Task: estimate the r2SCAN result for a (131)-oriented surface of monoclinic Mg5CdS6 (C2/m) (Mg5CdS6-terminated, with Mg5CdS6 beneath).
Answer: outer atoms move out from slab middle (S) 0.07 Å, outer atoms move out from slab middle (Mg) -0.13 Å and outer atoms move out from slab middle (Cd) -0.04 Å

Task: estimate the rVV10 result for tetragonal Ni5PTe2 (I4/mmm) (at the lattice parameters of Ni5AsTe2).
Answer: lowest optical phonon at the zone centre (negative if imaginary) 73.26 cm⁻¹

Q: What does r2SCAN give for hexagonal Zr6FeAl2 (P-62m)?
A: The net magnetic moment is 0.0 μB/atom.

Task: estimate the PBEsol result for orthorhombic MgCu2GeTe4 (Amm2).
Answer: formation energy -0.2 eV/atom

Q: What does r²SCAN+rVV10 give for hexagonal Rb2Te2 (P-62m)?
A: The calculated least direct gap with spin-orbit coupling is 1.04 eV.

Task: estimate the HSE06 result for RuW2Se4 (P-1).
Answer: calculated band gap 1.0 eV

Q: What does r2SCAN give for hexagonal Mg2ZrAlB8 (P6/mmm)?
A: The density is 3.70 g/cm³, the energy above competing phases is 16 meV/atom, the cohesive energy is 5.57 eV/atom and the states at Fermi level is 0.12 per eV per atom.

Task: estimate the r²SCAN+U result for rhombohedral La2NiRuO6 (R-3).
Answer: net magnetic moment 0.0 μB/atom

Task: estimate the r²SCAN+rVV10 with HSE06 band edges result for Te on Bi's site in BaMg2Bi2 (P-3m1) (in the growth that favours it most).
Answer: formation energy with Fermi level at valence band top (charge +1) -0.34 eV and formation energy with Fermi level at valence band top (charge 0) 0.77 eV

Task: estimate the DD-RSH-CAM result for Ga on W's site in 2H-WSe2 (P63/mmc) (remark: further charges may be stable).
Answer: zero phonon line (electron capture at charge 0) 0.93 eV, relaxation energy (electron capture at charge 0) 0.08 eV, emission peak if radiative (electron capture at charge 0) 0.85 eV and emission width at 300 K (electron capture at charge 0) 0.15 eV

Q: What does r²SCAN+rVV10 with HSE06 band edges give for cadmium replacing silver in monoclinic AgAuCl4 (C2/c) (atomic chemical potentials pinned by the products of host decomposition) (remark: further charges may be stable)?
A: The formation energy with Fermi level at valence band top (charge +1) is -0.43 eV.

Task: estimate the r2SCAN result for tetragonal Zr3GeO8 (I-42m).
Answer: rms displacement along one axis at 0 K (Zr) 0.033 Å, rms displacement along one axis at 0 K (Ge) 0.033 Å and rms displacement along one axis at 0 K (O) 0.054 Å

Q: What does HSE06 give for a neutral yttrium vacancy defect in a sheet of YHBrI (periodic cell with 36 atoms) (remark: doubtful)?
A: The ionization energy is 6.3 eV.

Q: What does r2SCAN give for orthorhombic YCoGe2 (Immm)?
A: The interband ε2 (0.5 eV) is 44, the interband ε2 (0.75 eV) is 36, the interband ε2 (1 eV) is 28, the interband ε2 (1.25 eV) is 21, the interband ε2 (1.5 eV) is 18 and the interband ε2 (2 eV) is 16.

Task: estimate the r2SCAN result for Ir3Ge4 (Pnma).
Answer: volume 16 Å³/atom

Task: estimate the r2SCAN result for a (103)-oriented surface of tetragonal LaMn2P2 (I4/mmm).
Answer: surface energy 0.9 J/m2

Q: What does r²SCAN with HSE06 band edges give for cadmium replacing silver in monoclinic AgMoO2(PO4) (P2_1/c) (4e (0.37, 0.7, 0.86)) (remark: further charges may be stable)?
A: The zero phonon line (hole capture at charge 0) is 2.29 eV, the relaxation energy (hole capture at charge 0) is 0.65 eV, the emission peak if radiative (hole capture at charge 0) is 1.64 eV and the emission width at 300 K (hole capture at charge 0) is 0.60 eV.

Task: estimate the r2SCAN result for orthorhombic LaPtAu (Pmma).
Answer: states at the Fermi level 0.40 per eV per atom

Task: estimate the r²SCAN+U result for triclinic Fe6OF11 (P1).
Answer: mean Bader charge (Fe) 1.67 e, mean Bader charge (O) -1.22 e and mean Bader charge (F) -0.80 e

Q: What does PBEsol give for monoclinic Pd2Cl5F3 (Cm) ((001) biaxial strain, ε = -1.2%)?
A: The lowest optical phonon at the zone centre (negative if imaginary) is 54.40 cm⁻¹.

Q: What does r²SCAN+rVV10 give for monoclinic Tl2ZrS3 (P2_1/m)?
A: The elastic constant (C11) is 67.0 GPa, the elastic constant (C12) is 18.0 GPa, the elastic constant (C13) is 31.3 GPa, the elastic constant (C22) is 88.7 GPa, the elastic constant (C23) is 20.3 GPa and the elastic constant (C33) is 49.2 GPa.

Task: estimate the r²SCAN+rVV10 result for Y5Ir2Te2 (Cmce).
Answer: plasma frequency 1.55 eV, rms Fermi velocity 2.38 ×10⁵ m/s, resistivity times mean free path 54.2 ×10⁻¹⁶ Ω m², lowest plasma frequency 1.04 eV, highest plasma frequency 1.76 eV and resistivity times mean free path along best axis 42.1 ×10⁻¹⁶ Ω m²

Q: What does TASK give for a neutral N vacancy (site 4 of 6) in K2CdN12 (C2/m) (45-atom cell)?
A: The net spin moment of the cell is 1 μB and the largest spin moment on one atom is 0.325 μB.

Task: estimate the r2SCAN result for tetragonal MgPd9Zn2 (P4/mmm).
Answer: mean interband ε2 from 800 to 2500 nm 36